Compound  Symmetry  Functional  Result
monoclinic Cs3Sm2AcSe6  No. 12  r2SCAN+rVV10 shifted to the HSE06 gap  refractive index at 589 nm (perpendicular to the ab plane) 2.31; refractive index at 589 nm (along b) 2.41; refractive index at 589 nm (along a) 2.42
triclinic RbNa5Be8O11  No. 2  r2SCAN shifted to the HSE06 gap  refractive index at 589 nm (at 53° from b) 1.58; refractive index at 589 nm (at 38° from a) 1.58; refractive index at 589 nm (at 21° from c) 1.61
LaAuO2  R-3m  r2SCAN shifted to the HSE06 gap  refractive index at 589 nm (across c) 2.25; refractive index at 589 nm (along c) 2.18
orthorhombic UON  No. 62  r2SCAN shifted to the HSE06 gap  refractive index at 589 nm (along a) 3.48; refractive index at 589 nm (along b) 3.38; refractive index at 589 nm (along c) 3.64
ErCl3  C2/m  r2SCAN+rVV10 shifted to the HSE06 gap  refractive index at 589 nm (perpendicular to the ab plane) 1.74; refractive index at 589 nm (along a) 1.77; refractive index at 589 nm (along b) 1.77
BaB2Se6  Cmce  r2SCAN shifted to the HSE06 gap  refractive index at 589 nm (along a) 2.60; refractive index at 589 nm (along b) 2.50; refractive index at 589 nm (along c) 2.56
trigonal K3AcSb2O6  No. 164  r2SCAN shifted to the HSE06 gap  refractive index at 589 nm (across c) 1.91; refractive index at 589 nm (along c) 1.82
monoclinic BaPdO(AsO4)  No. 15  r2SCAN shifted to the HSE06 gap  refractive index at 589 nm (along c) 0.97; refractive index at 589 nm (perpendicular to the bc plane) 1.84; refractive index at 589 nm (along b) 2.05
triclinic C12H10BrCuN6  No. 2  r2SCAN+rVV10 shifted to the HSE06 gap  refractive index at 589 nm (at 41° from a) 1.74; refractive index at 589 nm (at 42° from c) 2.06; refractive index at 589 nm (at 45° from b) 2.30
trigonal Li2PrCoH8  No. 164  r2SCAN shifted to the HSE06 gap  refractive index at 589 nm (across c) 2.42; refractive index at 589 nm (along c) 2.44
monoclinic Ag2Cr2SnS6  No. 12  r2SCAN shifted to the HSE06 gap  refractive index at 589 nm (perpendicular to the ab plane) 2.79; refractive index at 589 nm (nearly perpendicular to the ac plane) 2.94; refractive index at 589 nm (at 8° from a) 2.98
rhombohedral Cs2TlCl3  No. 167  r2SCAN+rVV10 shifted to the HSE06 gap  refractive index at 589 nm (across c) 1.77; refractive index at 589 nm (along c) 1.82
rhombohedral YSbSe3  No. 148  r2SCAN+rVV10 shifted to the HSE06 gap  refractive index at 589 nm (across c) 4.24; refractive index at 589 nm (along c) 4.22
Tl2VCl3F  Immm  r2SCAN+U+rVV10 shifted to the HSE06 gap  refractive index at 589 nm (along a) 2.07; refractive index at 589 nm (along b) 2.11; refractive index at 589 nm (along c) 2.09
orthorhombic Cs2KCdF5  No. 71  r2SCAN shifted to the HSE06 gap  refractive index at 589 nm (along a) 1.51; refractive index at 589 nm (along b) 1.50; refractive index at 589 nm (along c) 1.51
LaBiO4  C2/c  r2SCAN shifted to the HSE06 gap  refractive index at 589 nm (nearly perpendicular to the bc plane) 2.27; refractive index at 589 nm (along b) 2.28; refractive index at 589 nm (at 8° from c) 2.35
tetragonal Ba3Y2O5Cl2  No. 139  r2SCAN shifted to the HSE06 gap  refractive index at 589 nm (across c) 1.89; refractive index at 589 nm (along c) 1.90
NaCd2PuO6  R3  r2SCAN shifted to the HSE06 gap  refractive index at 589 nm (across c) 2.36; refractive index at 589 nm (along c) 2.31
monoclinic Sr5N2S2  No. 12  r2SCAN+rVV10 shifted to the HSE06 gap  refractive index at 589 nm (at 22° from a) 2.45; refractive index at 589 nm (at 13° from c) 2.54; refractive index at 589 nm (along b) 2.67
orthorhombic CaPbGa4O8  No. 44  r2SCAN shifted to the HSE06 gap+SOC  refractive index at 589 nm (along a) 1.97; refractive index at 589 nm (along b) 1.99; refractive index at 589 nm (along c) 1.96
tetragonal La2AgCuO2Te2  No. 115  r2SCAN shifted to the HSE06 gap  refractive index at 589 nm (across c) 2.93; refractive index at 589 nm (along c) 2.92
orthorhombic C8H4ClNO2  No. 33  r2SCAN+rVV10 shifted to the HSE06 gap  refractive index at 589 nm (along a) 1.99; refractive index at 589 nm (along b) 1.94; refractive index at 589 nm (along c) 2.05
Li2Ba6Pb3(P4O13)2(P2O7)2  P-1  r2SCAN shifted to the HSE06 gap+SOC  refractive index at 589 nm (at 28° from b) 1.72; refractive index at 589 nm (at 36° from c) 1.73; refractive index at 589 nm (at 47° from a) 1.74
monoclinic AgCO2  No. 14  r2SCAN shifted to the HSE06 gap  refractive index at 589 nm (at 18° from a) 1.81; refractive index at 589 nm (along b) 1.99; refractive index at 589 nm (at 32° from c) 2.11